First-principles data

1. rhombohedral Al₂PBr (R3̄m, rhombohedral): DFT-LDA unit-cell volume (hexagonal axes) 235.2 Å³, number of atoms in the cell 12
2. YAg (P63/mmc): DFT (PBEsol) cell volume V (4 atoms) 103.6 Å³
3. Ag4PdF7 (P1): r2SCAN meta-GGA unit cell volume 171.8 Å³, number of formula units Z 1
4. tetragonal SrCa₂NSb (P4/mmm, tetragonal): HSE06 hybrid DFT unit cell volume 123.1 Å³, number of atoms in the cell 5
5. rhombohedral Na₂TaNbO₆ (R3̄, rhombohedral): r2SCAN meta-GGA unit cell volume (hexagonal axes, 60 atoms) 768.6 Å³
6. orthorhombic Gd₅Al₂Sb₆ (Pbam, orthorhombic): PBE+U unit-cell volume (26 atoms) 736.8 Å³
7. delafossite YCuO₂ (R3̄m, rhombohedral): HSE06 hybrid DFT cell volume V (hexagonal axes) 183.9 Å³, number of formula units Z 3, volume per atom 15.33 Å³
8. orthorhombic Zr₃Co₄Ge₂Si₂ (Immm, orthorhombic): DFT (PBEsol) volume of the conventional unit cell (22 atoms) 309.8 Å³